First-principles data

crystal; symmetry; theory; remark; energy of mixing from CoPtSi and IrPtSi in the P4/nmm structure [meV/atom]
CoIrPt2Si2; P-4m2; HSE12; doubtful: it includes the strain energy of another functional's geometry; -15.19